Zr2SnGeO8 (space group I-42m)
functional: MACE-MPA-0 (machine-learned potential)
cell volume V: 270.5 Å³
number of formula units Z: 2
volume per atom: 11.27 Å³